| Crystal | Space group | Theory | Result |
|---|---|---|---|
| Al3Ga4N5As2 | Cm, monoclinic | DFT-r2SCAN | unit cell volume 381.1 Å³; number of formula units Z 2 |
| Ba2Sb | I4/mmm | DFT-r2SCAN | volume of the unit cell 523.9 Å³; number of atoms in the cell 12; volume per atom 43.66 Å³ |
| Sc2C3N6 | R-3c, rhombohedral | r2SCAN+SOC | volume of the unit cell (hexagonal axes, 66 atoms) 890.5 Å³; volume per atom 13.49 Å³ |
| CuAgRb2Te2 | P-6m2, hexagonal | SevenNet-0 (machine-learned potential) | unit cell volume (Z = 1) 203.4 Å³ |
| Ni3LaP2 | C2/m, monoclinic | DFT-r2SCAN | cell volume (Z = 4) 355.4 Å³ |
| Nb3Ba5O3F20 | P63/m, hexagonal | DFT-r2SCAN | volume of the conventional unit cell 958.5 Å³; number of atoms in the cell 62 |
| Ir4ScMg | F-43m, cubic | PET-OMat-S (machine-learned potential) | unit-cell volume 403.2 Å³; number of atoms in the cell 24 |
| Al3B2As4Sb | R3m, rhombohedral | N12 | cell volume (hexagonal axes, Z = 3) 591.0 Å³; volume per atom 19.70 Å³ |